Formula; Space group; Functional; Result
Rh6PtSn intermetallic; C2/m; r²SCAN; "4d-projected local density of states at the Fermi level per eV per rhodium atom 1.56; 5d-projected local density of states at the Fermi level per eV per platinum atom 1.23; 5s-projected local density of states at the Fermi level per eV per tin atom 0.026; 5p-projected local density of states at the Fermi level per eV per tin atom 0.15"
SrPd2As2; P4/mmm; r²SCAN; "4d-projected local density of states at the Fermi level per eV per strontium atom 0.17; 4d-projected local density of states at the Fermi level per eV per palladium atom 0.20; 4s-projected local density of states at the Fermi level per eV per arsenic atom 0.052; 4p-projected local density of states at the Fermi level per eV per arsenic atom 0.27"
BaCaMgSn2 intermetallic; I-4m2; r²SCAN; "5d-projected local density of states at the Fermi level per eV per barium atom 0.16; 3d-projected local density of states at the Fermi level per eV per calcium atom 0.26; 5s-projected local density of states at the Fermi level per eV per tin atom 0.015; 5p-projected local density of states at the Fermi level per eV per tin atom 0.24"
lanthanum hafnium phosphide (La3HfP4); Cmmm; r²SCAN; "5d-projected local density of states at the Fermi level per eV per lanthanum atom 0.30; 4f-projected local density of states at the Fermi level per eV per lanthanum atom 0.056; 5d-projected local density of states at the Fermi level per eV per hafnium atom 0.42; 3p-projected local density of states at the Fermi level per eV per phosphorus atom 0.082"
Y2Pd12Sn7 intermetallic; P-3; r²SCAN; "4d-projected local density of states at the Fermi level per eV per yttrium atom 0.71; 4d-projected local density of states at the Fermi level per eV per palladium atom 0.17; 5s-projected local density of states at the Fermi level per eV per tin atom 0.036; 5p-projected local density of states at the Fermi level per eV per tin atom 0.33"
Sr2Pt2Ga3Sn intermetallic; Cm; r²SCAN; "4d-projected local density of states at the Fermi level per eV per strontium atom 0.40; 5d-projected local density of states at the Fermi level per eV per platinum atom 0.23; 4s-projected local density of states at the Fermi level per eV per gallium atom 0.059; 4p-projected local density of states at the Fermi level per eV per gallium atom 0.38; 5s-projected local density of states at the Fermi level per eV per tin atom 0.041; 5p-projected local density of states at the Fermi level per eV per tin atom 0.43"
Sr2GaAl2; C2/m; r²SCAN; "4d-projected local density of states at the Fermi level per eV per strontium atom 0.46; 4s-projected local density of states at the Fermi level per eV per gallium atom 0.006; 4p-projected local density of states at the Fermi level per eV per gallium atom 0.39; 3p-projected local density of states at the Fermi level per eV per aluminum atom 0.48"
Mg8ZnIn2 intermetallic; Immm; r²SCAN; "3d-projected local density of states at the Fermi level per eV per zinc atom 0.004; 5s-projected local density of states at the Fermi level per eV per indium atom 0.054; 5p-projected local density of states at the Fermi level per eV per indium atom 0.51"